Simulation summary

formula  space group  case  method  remark  result
tetragonal AlInMgTe4  I-4, no. 82  Mg vacancy (V_Mg)  hybrid DFT (HSE06)  further charges may be stable  transition level above valence band (+2/+1) 0.05 eV; transition level below conduction band (+2/+1) 2.13 eV; transition level above valence band (+1/0) 0.29 eV; transition level below conduction band (+1/0) 1.89 eV; transition level above valence band (0/-1) 0.66 eV; transition level below conduction band (0/-1) 1.52 eV
baddeleyite-type hafnium dioxide  -  S–F defect pair (S_O–F_i)  PBE0  S_O–F_i(+3) can rearrange into a lower defect; S_O–F_i can rearrange into a lower defect; the host may rearrange around S_O–F_i(+3)  transition level above valence band (+3/+2) 1.89 eV
tetragonal BaHfN2  P4/nmm, no. 129  interstitial Ba (Ba_i)  hybrid DFT (HSE06)  further charges may be stable  transition level above valence band (+2/+1) 2.26 eV; transition level below conduction band (+2/+1) 0.02 eV; transition level above valence band (+1/0) 2.29 eV; transition level below conduction band (+1/0) 0.00 eV
orthorhombic magnesium silicon nitride  Pna2_1, no. 33  Si antisite on the Mg site (Si_Mg)  DD-RSH-CAM  -  transition level above valence band (+2/0) 4.45 eV; transition level below conduction band (+2/0) 2.00 eV; transition level above valence band (0/-1) 5.39 eV; transition level below conduction band (0/-1) 1.06 eV; transition level above valence band (-1/-2) 5.64 eV; transition level below conduction band (-1/-2) 0.81 eV